First-principles data

Crystal, Space group, Case, Theory, Remark, Result, experiment
Tl2PdCl3Br, "Amm2, #38", -1.6% uniaxial strain along [001], DFT (PBEsol), -, calculated band gap 0.7 eV, -
PtGa2I6Cl2, "C2/m, #12", -, r2SCAN+rVV10, -, field gradient Vzz (Ga) 7.49 ×10²¹ V/m²; field gradient's asymmetry (Ga) 0.82; quadrupole coupling size (Ga) 31.0 MHz; highest NQR line (Ga) 17.1 MHz; field gradient Vzz (Cl) 19.4 ×10²¹ V/m²; field gradient's asymmetry (Cl) 0.01, -
Mn2Co2IrPtGa2, "P-4m2, #115", -, r2SCAN meta-GGA, -, unscreened plasma energy of free electrons 4.31 eV; least unscreened plasma energy over polarisations 4.14 eV; lowest plasmon 15.23 eV; sunlight absorbed by an opaque piece 50 %; daylight through a 10 nm film 24 %; width of hyperbolic range 0.00 eV, -
AgMg2F5, "Cmcm, #63", valence-band holes, HSE06 + SOC, -, Seebeck coefficient at 900 K (doping 1e+18 per cm³) 823 μV/K; Seebeck coefficient at 900 K (doping 1e+19 per cm³) 624 μV/K; Seebeck coefficient at 900 K (doping 1e+20 per cm³) 426 μV/K; Seebeck coefficient at 900 K (doping 1e+21 per cm³) 226 μV/K, -
Mg3Hf2TiN6, C2/m, electrons, HSE06 + SOC, -, highest power factor over relaxation time (300 K) 12 ×10¹⁰ W/(m K² s); highest power factor over relaxation time (600 K) 33 ×10¹⁰ W/(m K² s); highest power factor over relaxation time (900 K) 55 ×10¹⁰ W/(m K² s), -
Pt4Cu2In2B, "I4/mmm, #139", -, r2SCAN meta-GGA, -, colour CIELAB (L*) 76; colour CIELAB (a*) -2; colour CIELAB (b*) -4; colour CIELAB (C*) 4, -
Ca2Tl3Al, "Cm, #8", -, HSE06 hybrid DFT, -, formation energy -0.3 eV/atom, -
Pt3Ge2, "Cmcm, #63", -, r2SCAN meta-GGA, -, resistivity times mean free path along worst axis 17.1 ×10⁻¹⁶ Ω m², -
Mn(H2PO4)2·2H2O, "P21/c, #14", -, r2SCAN+U+rVV10, -, energy above hull 0.0 meV/atom; density 2.47 g/cm³, density = 2.4 g/cm³
C22H18Cl4O4, "C2/m, #12", -, r2SCAN + SOC, -, valence spin splitting 0.00 meV; valence spin splitting coefficient α 0.00 eV Å; conduction spin splitting 0.00 meV; conduction spin splitting coefficient α 0.00 eV Å, -
Mn2Sn2O5, "Pc, #7", -, r2SCAN+U+rVV10, -, calculated band gap 1.5 eV, -
Pt4Cu3, R3, -, HSE06 hybrid DFT, doubtful: it includes the strain energy of another functional's geometry, formation energy -0.2 eV/atom, -